r2SCAN+rVV10 predicts that the 121Sb Mössbauer resonance in Ba₂NiCuSb₂ (barium nickel copper antimonide) [P-6m2, No. 187] has a site-averaged isomer shift δ_IS (rel. to InSb) of 1.63 mm/s.
r2SCAN+rVV10 gives the 121Sb Mössbauer resonance in Au₃SnSb₃ (gold tin antimonide) [P-1, No. 2] a site-averaged isomer shift δ_IS (rel. to InSb) of -2.31 mm/s.
DFT (r2SCAN) gives the 121Sb Mössbauer spectrum of Ba2ScPd4Sb3 [P-4m2] a site-averaged isomer shift δ_IS (rel. to InSb) of 1.39 mm/s.
r2SCAN+rVV10 predicts that the 121Sb Mössbauer spectrum of Ba2Sr4Sb3F2 [I4/mmm] has a site-averaged isomer shift δ_IS (rel. to InSb) of 1.54 mm/s.